First-principles data

triclinic W<sub>2</sub>AlFeO<sub>8</sub> in #2 by HSE06 -> max abs(m) in Fe atomic spheres 3.87 Bohr magnetons, max abs(m) in W atomic spheres 0.35 Bohr magnetons
tetragonal NbHfSr<sub>2</sub>O<sub>6</sub> in #123 by HSE06 -> max abs(m) in Nb atomic spheres 0.27 Bohr magnetons
monoclinic CoCuRb<sub>2</sub>Cl<sub>6</sub> in #12 by HSE06 -> max abs(m) in Co atomic spheres 2.62 Bohr magnetons, max abs(m) in Cu atomic spheres 0.61 Bohr magnetons
rhombohedral PbFe<sub>3</sub>PO<sub>14</sub>SH<sub>6</sub> in #160 by HSE06 -> max abs(m) in Fe atomic spheres 4.06 Bohr magnetons
triclinic WCsH<sub>2</sub>Cl<sub>8</sub> in #2 by HSE06 -> max abs(m) in W atomic spheres 0.59 Bohr magnetons
V2O3(OH) in Pm by HSE06 -> max abs(m) in V atomic spheres 1.49 Bohr magnetons
tetragonal PdCo<sub>2</sub>Ge<sub>2</sub> in #127 by HSE06 -> max abs(m) in Co atomic spheres 1.29 Bohr magnetons
CrFeNiO<sub>4</sub> spinel in #91 by HSE06 -> max abs(m) in Fe atomic spheres 3.81 Bohr magnetons, max abs(m) in Cr atomic spheres 2.40 Bohr magnetons, max abs(m) in Ni atomic spheres 1.67 Bohr magnetons
tetragonal MoCrAlO<sub>6</sub> in #102 by HSE06 -> max abs(m) in Cr atomic spheres 2.40 Bohr magnetons
HfVF6 in C2/m by HSE06 -> max abs(m) in V atomic spheres 2.29 Bohr magnetons
tetragonal Sn<sub>2</sub>Ni<sub>2</sub>SrO<sub>7</sub> in #139 by HSE06 -> max abs(m) in Ni atomic spheres 1.69 Bohr magnetons
trigonal Fe<sub>2</sub>CuKCl<sub>8</sub> in #147 by HSE06 -> max abs(m) in Fe atomic spheres 3.90 Bohr magnetons, max abs(m) in Cl atomic spheres 0.15 Bohr magnetons